First-principles data

Compound  Symmetry  System  Theory  Remark  Total magnetic moment per atom [μ_B/atom]
Na2CeNiF8  P-1  -  r2SCAN+U  -  0.00
rhombohedral Nb2ScC2  R-3m  -  DFT-PBEsol  -  0.00
trigonal Rh6FeCu5O13  P3m1  -  r2SCAN+U  the magnetic order is undecided  0.00
MgHg3S4  P-43m  -  DFT (r2SCAN)  -  0.00
Y8AlSi2O16(AsO4)  P1  -  DFT (r2SCAN)  -  0.00
orthorhombic Cr2SiO4 (chromous orthosilicate)  Fddd  -  r2SCANh  -  0.00
tetragonal NiPtCo2Cu2  P4/mmm  biaxial ε_∥ = +0.5%, (001) plane  DFT (LDA)  -  0.65
ZnMn4O8  R-3m  -  r2SCAN+U  -  0.00
tetragonal AgDyTe2  P-42_1m  -  HSEsol  4f moments left out  0.00
orthorhombic ScBa2As2  Ibam  -  r2SCAN+rVV10  -  0.00
tetragonal AlMnPt2  I4/mmm  -  DFT (r2SCAN)  -  0.00
triclinic C14H14Cl2CuN2O2  P-1  -  r2SCAN+rVV10  -  0.03
orthorhombic Mn2B2Sn  Cmmm  -  DFT-PBEsol  -  0.15
tetragonal Cu2Rh5Mn  I4/mmm  (100)-plane biaxial strain: +1.6%, cell clamped out of plane  DFT (r2SCAN)  -  0.33
monoclinic CoLa2Si2  C2/m  -  DFT (r2SCAN)  -  0.00
cubic Co2Mg11  I-43m  -  DFT (r2SCAN)  -  0.00
orthorhombic NiB4O7  Cmcm  -  r2SCAN+U  -  0.00
rhombohedral AgSc3C  R-3c  -  DFT (r2SCAN)  -  0.12
cubic SnAg3Mg4  Im-3m  -  DFT (r2SCAN)  -  0.00
TiMnAu4Zn2  P4/mmm  -  DFT-PBEsol  -  0.47
NaCaPO4  Pnma  -  DFT (r2SCAN)  -  0.00
hexagonal Ge2ON2  P-62m  -  DFT (r2SCAN)  -  0.00
orthorhombic CdAsP  Pna2_1  -  HSEsol  -  0.00
tetragonal NaZn(OH)3 (sodium zinc trihydroxide)  P4_2bc  -  r2SCAN+rVV10  -  0.00